trisodium orthovanadate [Pmn2₁, no. 31] by r2SCAN+rVV10 => formation energy -2.38 eV per atom [lab value: Na3VO4 (phase not stated): formation enthalpy = -1768 kJ/mol, or -2.2904 eV/atom (298 K)]